Compound, Symmetry, Theory, Result
Y2Co2GeSiC, Cm, r2SCAN, elastic constant C44 108 GPa; elastic constant C55 64.0 GPa; elastic constant C66 74.2 GPa; elastic constant C15 5.3 GPa; elastic constant C25 7.1 GPa; elastic constant C35 -24.6 GPa
YScZnGa, "F-43m, cubic", r2SCAN, elastic constant C11 112 GPa; elastic constant C12 58.5 GPa; elastic constant C44 68.6 GPa
LaHf2F11, Ibam, r2SCAN, elastic constant C44 41.5 GPa; elastic constant C55 48.5 GPa; elastic constant C66 61.9 GPa
Na4NpO4(OH)3·2H2O, "P-1, triclinic", r2SCAN, elastic constant C24 -1.0 GPa; elastic constant C25 -0.3 GPa; elastic constant C26 -0.6 GPa; elastic constant C34 -4.7 GPa; elastic constant C35 -2.1 GPa; elastic constant C36 1.7 GPa
K2Ca4Si8O21, "P-1, triclinic", r2SCAN, elastic constant C45 -4.7 GPa; elastic constant C46 -0.4 GPa; elastic constant C56 2.1 GPa
Y3Pt4In4, "Immm, orthorhombic", r2SCAN, elastic constant C11 127 GPa; elastic constant C12 98.7 GPa; elastic constant C13 101 GPa; elastic constant C22 148 GPa; elastic constant C23 92.7 GPa; elastic constant C33 146 GPa
distrontium divanadate, "C2/m, monoclinic", r2SCAN, elastic constant C44 35.4 GPa; elastic constant C55 41.7 GPa; elastic constant C66 22.2 GPa; elastic constant C15 -14.7 GPa; elastic constant C25 23.4 GPa; elastic constant C35 5.8 GPa
MgAl2Ge2, P-3m1, r2SCAN, elastic constant C11 145 GPa; elastic constant C12 50.9 GPa; elastic constant C13 27.5 GPa; elastic constant C33 111 GPa; elastic constant C44 27.1 GPa; elastic constant C14 0.1 GPa
Ba5TeSe4, "Immm, orthorhombic", r²SCAN+rVV10, elastic constant C11 67.2 GPa; elastic constant C12 12.2 GPa; elastic constant C13 36.6 GPa; elastic constant C22 90.2 GPa; elastic constant C23 12.1 GPa; elastic constant C33 67.1 GPa
Ca5Ni2As, "I4/mcm, tetragonal", r2SCAN, elastic constant C11 75.9 GPa; elastic constant C12 25.2 GPa; elastic constant C13 30.6 GPa; elastic constant C33 48.6 GPa; elastic constant C44 26.8 GPa; elastic constant C66 22.9 GPa
Ti3Ru4Ga, "R-3m, rhombohedral", r2SCAN, elastic constant C11 368 GPa; elastic constant C12 154 GPa; elastic constant C13 169 GPa; elastic constant C33 357 GPa; elastic constant C44 113 GPa; elastic constant C14 14.5 GPa
SrCuGa, P213, r2SCAN, elastic constant C11 66.8 GPa; elastic constant C12 44.3 GPa; elastic constant C44 24.0 GPa